First-principles data

crystal; system; method; lattice thermal conductivity in its best direction at 300 K by the Boltzmann equation in PBEsol [W/(m K)]; lattice thermal conductivity in its worst direction at 300 K by the Boltzmann equation in PBEsol [W/(m K)]; ratio of the best direction's lattice thermal conductivity to the worst's at 300 K by the Boltzmann equation in PBEsol; mean lattice thermal conductivity with one isotope of each element at 300 K by the Boltzmann equation in PBEsol [W/(m K)]; mean width of the phonons, as a share of their frequency, at 300 K by the Boltzmann equation in PBEsol [%]; free path beyond which half of the heat is carried at 300 K by the Boltzmann equation in PBEsol [nm]
eitelite Na2Mg(CO3)2; temperature: 300; DFT-PBEsol; 2.97; 2.15; 1.38; 2.71; 4.4; 6.4